DFT results

[r2SCAN with HSE06 band edges] tetragonal NdOCl [P4/nmm], V(Cl) defect (remark: further charges may be stable): full width at half maximum of the emission band at 300 K for hole capture at charge 0 = 0.51 eV